First-principles data

| Crystal | Symmetry | Functional | Volume [Å³/atom] |
|---|---|---|---|
| intermetallic CaNiGa6 | P4/mmm | r2SCAN | 17.6 |
| Ti6AlGe (titanium aluminum germanide) | P-6m2 | r2SCAN | 16.2 |
| BaAgFeF7 (barium silver iron fluoride) | Cc | r2SCAN+U | 14.4 |
| Mn2Co4Zn2C (manganese cobalt zinc carbide) | I4/mmm | r2SCAN | 11.2 |
| RbVN2 | I-42d | r2SCAN | 17.1 |
| CsK(BF4)2 | R-3m | r2SCAN | 15.5 |
| ScSbS3 | Pnma | HSE06+D3 | 21.7 |
| CuAlSSe | I212121 | PET-MAD-S 1.6 (machine-learned potential) | 19.9 |